Computed values

| Compound | Space group | System | Theory | Result |
|---|---|---|---|---|
| BiFe0.375Al0.625O3 | R3c | random alloy | r2SCAN+U | mean nearest neighbour distances (Fe–O) 2.02 Å; mean nearest neighbour distances (Al–O) 1.94 Å |
| Mg0.714Zn0.286V2O6 | C2/m, monoclinic | random mixed crystal | r²SCAN | mean nearest neighbour distances (Mg–O) 2.13 Å; mean nearest neighbour distances (Zn–O) 2.13 Å |
| (Bi0.861In0.139)2Se3 | R-3m, rhombohedral | random mixed crystal | r2SCAN+rVV10 | mean nearest neighbour distances (Bi–Se) 2.96 Å; mean nearest neighbour distances (In–Se) 2.82 Å |